Computed values

Formula & Space group & Method & Result \\
\hline
LaCuSe₂ & P2₁/c, #14 & r2SCAN+rVV10 & root-mean-square displacement of selenium atoms along a at 298 K 0.106 Å; rms displacement of Se along the b axis at 298 K 0.128 Å; rms vibrational amplitude of selenium in the c direction at 298 K 0.095 Å \\
YVS₃ & Pnma, #62 & r²SCAN & root-mean-square displacement of sulfur atoms along a at 298 K 0.084 Å; rms displacement of S along the b axis at 298 K 0.087 Å; rms vibrational amplitude of sulfur in the c direction at 298 K 0.088 Å \\
YCu₃V₄O₁₂ & C2/m, #12 & r2SCAN+U & root-mean-square displacement of vanadium atoms along a at 298 K 0.060 Å; rms displacement of V along the b axis at 298 K 0.061 Å; rms vibrational amplitude of vanadium in the c direction at 298 K 0.059 Å; root-mean-square displacement of oxygen atoms along a at 298 K 0.070 Å; rms displacement of O along the b axis at 298 K 0.076 Å; rms vibrational amplitude of oxygen in the c direction at 298 K 0.071 Å \\
ScCrTeO6 & P-31c & r2SCAN+U & rms vibrational amplitude of scandium in the c direction at 298 K 0.061 Å; rms thermal displacement of Sc atoms normal to the c axis at 298 K 0.065 Å; rms vibrational amplitude of chromium in the c direction at 298 K 0.064 Å; rms thermal displacement of Cr atoms normal to the c axis at 298 K 0.051 Å; rms vibrational amplitude of tellurium in the c direction at 298 K 0.055 Å; rms thermal displacement of Te atoms normal to the c axis at 298 K 0.048 Å \\
Ca₄YO(BO₃)₃ & Cm, #8 & r²SCAN & root-mean-square displacement of calcium atoms along a at 298 K 0.086 Å; rms displacement of Ca along the b axis at 298 K 0.104 Å; rms vibrational amplitude of calcium in the c direction at 298 K 0.083 Å; root-mean-square displacement of yttrium atoms along a at 298 K 0.070 Å; rms displacement of Y along the b axis at 298 K 0.094 Å; rms vibrational amplitude of yttrium in the c direction at 298 K 0.065 Å \\
tapiolite FeTa₂O₆ & - & r2SCAN+U & rms vibrational amplitude of iron in the c direction at 298 K 0.069 Å; rms thermal displacement of Fe atoms normal to the c axis at 298 K 0.077 Å; rms vibrational amplitude of tantalum in the c direction at 298 K 0.066 Å; rms thermal displacement of Ta atoms normal to the c axis at 298 K 0.072 Å; rms vibrational amplitude of oxygen in the c direction at 298 K 0.072 Å; rms thermal displacement of O atoms normal to the c axis at 298 K 0.079 Å \\
Sm₃GaO₆ & Cmc2₁, #36 & r²SCAN & root-mean-square displacement of oxygen atoms along a at 298 K 0.082 Å; rms displacement of O along the b axis at 298 K 0.079 Å; rms vibrational amplitude of oxygen in the c direction at 298 K 0.076 Å \\
Ti₂AlN & R3m, #160 & r²SCAN & rms vibrational amplitude of titanium in the c direction at 298 K 0.055 Å; rms thermal displacement of Ti atoms normal to the c axis at 298 K 0.054 Å; rms vibrational amplitude of aluminum in the c direction at 298 K 0.062 Å; rms thermal displacement of Al atoms normal to the c axis at 298 K 0.086 Å; rms vibrational amplitude of nitrogen in the c direction at 298 K 0.065 Å; rms thermal displacement of N atoms normal to the c axis at 298 K 0.057 Å \\
K₂Pd₃Se₄ & Fddd, #70 & r2SCAN+rVV10 & root-mean-square displacement of selenium atoms along a at 298 K 0.145 Å; rms displacement of Se along the b axis at 298 K 0.150 Å \\
BaInCrF₆ & P3m1, #156 & r2SCAN+U & rms vibrational amplitude of barium in the c direction at 298 K 0.108 Å; rms thermal displacement of Ba atoms normal to the c axis at 298 K 0.118 Å; rms vibrational amplitude of indium in the c direction at 298 K 0.162 Å; rms thermal displacement of In atoms normal to the c axis at 298 K 0.137 Å; rms vibrational amplitude of chromium in the c direction at 298 K 0.108 Å; rms thermal displacement of Cr atoms normal to the c axis at 298 K 0.087 Å \\
Sr2CuO2Br2 & I4/mmm & r2SCAN+rVV10 & rms vibrational amplitude of strontium in the c direction at 298 K 0.104 Å; rms thermal displacement of Sr atoms normal to the c axis at 298 K 0.080 Å; rms vibrational amplitude of copper in the c direction at 298 K 0.100 Å; rms thermal displacement of Cu atoms normal to the c axis at 298 K 0.065 Å; rms vibrational amplitude of oxygen in the c direction at 298 K 0.112 Å; rms thermal displacement of O atoms normal to the c axis at 298 K 0.078 Å \\
Zn₃WN₄ & I4̄2m, #121 & r²SCAN & rms vibrational amplitude of zinc in the c direction at 298 K 0.081 Å; rms thermal displacement of Zn atoms normal to the c axis at 298 K 0.078 Å; rms vibrational amplitude of tungsten in the c direction at 298 K 0.059 Å; rms thermal displacement of W atoms normal to the c axis at 298 K 0.055 Å; rms vibrational amplitude of nitrogen in the c direction at 298 K 0.076 Å; rms thermal displacement of N atoms normal to the c axis at 298 K 0.073 Å \\
Al₂Sn(BO₃)₂F₂ & I4₁/amd, #141 & r²SCAN & rms vibrational amplitude of aluminum in the c direction at 298 K 0.077 Å; rms thermal displacement of Al atoms normal to the c axis at 298 K 0.068 Å; rms vibrational amplitude of tin in the c direction at 298 K 0.069 Å; rms thermal displacement of Sn atoms normal to the c axis at 298 K 0.098 Å; rms vibrational amplitude of boron in the c direction at 298 K 0.078 Å; rms thermal displacement of B atoms normal to the c axis at 298 K 0.072 Å \\
rhombohedral AgTaO₃ & R3c, #161 & r²SCAN & rms vibrational amplitude of silver in the c direction at 298 K 0.125 Å; rms thermal displacement of Ag atoms normal to the c axis at 298 K 0.099 Å; rms vibrational amplitude of tantalum in the c direction at 298 K 0.068 Å; rms thermal displacement of Ta atoms normal to the c axis at 298 K 0.069 Å; rms vibrational amplitude of oxygen in the c direction at 298 K 0.095 Å; rms thermal displacement of O atoms normal to the c axis at 298 K 0.088 Å \\
LiEuO₂ & Pnma, #62 & r²SCAN & root-mean-square displacement of oxygen atoms along a at 298 K 0.096 Å; rms displacement of O along the b axis at 298 K 0.091 Å; rms vibrational amplitude of oxygen in the c direction at 298 K 0.087 Å \\
YRhGa & Pnma & r²SCAN & root-mean-square displacement of yttrium atoms along a at 298 K 0.093 Å; rms displacement of Y along the b axis at 298 K 0.096 Å; rms vibrational amplitude of yttrium in the c direction at 298 K 0.086 Å; root-mean-square displacement of rhodium atoms along a at 298 K 0.103 Å; rms displacement of Rh along the b axis at 298 K 0.092 Å; rms vibrational amplitude of rhodium in the c direction at 298 K 0.090 Å \\
Cu₂BeSiSe₄ & I4̄2m, #121 & r²SCAN & rms vibrational amplitude of copper in the c direction at 298 K 0.112 Å; rms thermal displacement of Cu atoms normal to the c axis at 298 K 0.122 Å; rms vibrational amplitude of beryllium in the c direction at 298 K 0.105 Å; rms thermal displacement of Be atoms normal to the c axis at 298 K 0.105 Å; rms vibrational amplitude of silicon in the c direction at 298 K 0.085 Å; rms thermal displacement of Si atoms normal to the c axis at 298 K 0.085 Å \\
SrMg₁₄NiO₁₆ & P4/mmm, #123 & r2SCAN+U & rms vibrational amplitude of oxygen in the c direction at 298 K 0.070 Å; rms thermal displacement of O atoms normal to the c axis at 298 K 0.079 Å \\
orthorhombic CaNbO₃ & - & r²SCAN & root-mean-square displacement of oxygen atoms along a at 298 K 0.081 Å; rms displacement of O along the b axis at 298 K 0.081 Å; rms vibrational amplitude of oxygen in the c direction at 298 K 0.081 Å \\
MgMnO(PO₄) & Cc, #9 & r2SCAN+U & root-mean-square displacement of phosphorus atoms along a at 298 K 0.068 Å; rms displacement of P along the b axis at 298 K 0.065 Å; rms vibrational amplitude of phosphorus in the c direction at 298 K 0.070 Å; root-mean-square displacement of oxygen atoms along a at 298 K 0.089 Å; rms displacement of O along the b axis at 298 K 0.086 Å; rms vibrational amplitude of oxygen in the c direction at 298 K 0.092 Å \\
delta-SrSiO₃ & - & r²SCAN & root-mean-square displacement of strontium atoms along a at 298 K 0.097 Å; rms displacement of Sr along the b axis at 298 K 0.094 Å; rms vibrational amplitude of strontium in the c direction at 298 K 0.087 Å; root-mean-square displacement of silicon atoms along a at 298 K 0.079 Å; rms displacement of Si along the b axis at 298 K 0.079 Å; rms vibrational amplitude of silicon in the c direction at 298 K 0.074 Å \\
ZnGa₂Se₄ & P4̄2m, #111 & r²SCAN & rms vibrational amplitude of zinc in the c direction at 298 K 0.106 Å; rms thermal displacement of Zn atoms normal to the c axis at 298 K 0.113 Å; rms vibrational amplitude of gallium in the c direction at 298 K 0.105 Å; rms thermal displacement of Ga atoms normal to the c axis at 298 K 0.098 Å; rms vibrational amplitude of selenium in the c direction at 298 K 0.098 Å; rms thermal displacement of Se atoms normal to the c axis at 298 K 0.099 Å \\
Na₅UO₆ & C2/m, #12 & r²SCAN & root-mean-square displacement of sodium atoms along a at 298 K 0.137 Å; rms displacement of Na along the b axis at 298 K 0.107 Å; rms vibrational amplitude of sodium in the c direction at 298 K 0.136 Å; root-mean-square displacement of uranium atoms along a at 298 K 0.069 Å; rms displacement of U along the b axis at 298 K 0.069 Å; rms vibrational amplitude of uranium in the c direction at 298 K 0.069 Å \\
KBaB5O9 & P21/c & r²SCAN & root-mean-square displacement of potassium atoms along a at 298 K 0.107 Å; rms displacement of K along the b axis at 298 K 0.144 Å; rms vibrational amplitude of potassium in the c direction at 298 K 0.117 Å; root-mean-square displacement of barium atoms along a at 298 K 0.088 Å; rms displacement of Ba along the b axis at 298 K 0.098 Å; rms vibrational amplitude of barium in the c direction at 298 K 0.104 Å \\
Cu₂CdSiTe₂S₂ & C2, #5 & r²SCAN & root-mean-square displacement of silicon atoms along a at 298 K 0.092 Å; rms displacement of Si along the b axis at 298 K 0.095 Å; rms vibrational amplitude of silicon in the c direction at 298 K 0.094 Å; root-mean-square displacement of tellurium atoms along a at 298 K 0.106 Å; rms displacement of Te along the b axis at 298 K 0.103 Å; rms vibrational amplitude of tellurium in the c direction at 298 K 0.100 Å \\
RbSr₄(BO₃)₃ & Ama2, #40 & r²SCAN & root-mean-square displacement of boron atoms along a at 298 K 0.077 Å; rms displacement of B along the b axis at 298 K 0.083 Å; rms vibrational amplitude of boron in the c direction at 298 K 0.078 Å; root-mean-square displacement of oxygen atoms along a at 298 K 0.099 Å; rms displacement of O along the b axis at 298 K 0.102 Å; rms vibrational amplitude of oxygen in the c direction at 298 K 0.090 Å \\
Ag2MgSnS4 & P-42m & r²SCAN & rms vibrational amplitude of sulfur in the c direction at 298 K 0.123 Å; rms thermal displacement of S atoms normal to the c axis at 298 K 0.133 Å \\
ordered Sr₀.₅Ca₀.₅O & P4/mmm, #123 & r²SCAN & rms vibrational amplitude of strontium in the c direction at 298 K 0.070 Å; rms thermal displacement of Sr atoms normal to the c axis at 298 K 0.069 Å; rms vibrational amplitude of calcium in the c direction at 298 K 0.082 Å; rms thermal displacement of Ca atoms normal to the c axis at 298 K 0.085 Å; rms vibrational amplitude of oxygen in the c direction at 298 K 0.094 Å; rms thermal displacement of O atoms normal to the c axis at 298 K 0.090 Å \\
Mn₅CrO₁₂ & C2/m, #12 & r2SCAN+U+rVV10 & root-mean-square displacement of oxygen atoms along a at 298 K 0.071 Å; rms displacement of O along the b axis at 298 K 0.070 Å; rms vibrational amplitude of oxygen in the c direction at 298 K 0.088 Å \\
Mn₂CoGe & Imm2, #44 & r²SCAN & root-mean-square displacement of manganese atoms along a at 298 K 0.089 Å; rms displacement of Mn along the b axis at 298 K 0.076 Å; rms vibrational amplitude of manganese in the c direction at 298 K 0.077 Å; root-mean-square displacement of cobalt atoms along a at 298 K 0.092 Å; rms displacement of Co along the b axis at 298 K 0.076 Å; rms vibrational amplitude of cobalt in the c direction at 298 K 0.082 Å \\
Sm3ReO7 & Amm2 & r²SCAN & root-mean-square displacement of oxygen atoms along a at 298 K 0.079 Å; rms displacement of O along the b axis at 298 K 0.090 Å; rms vibrational amplitude of oxygen in the c direction at 298 K 0.114 Å \\
Gd₃AlO₆ & Cmc2₁, #36 & r²SCAN & root-mean-square displacement of oxygen atoms along a at 298 K 0.081 Å; rms displacement of O along the b axis at 298 K 0.078 Å; rms vibrational amplitude of oxygen in the c direction at 298 K 0.075 Å \\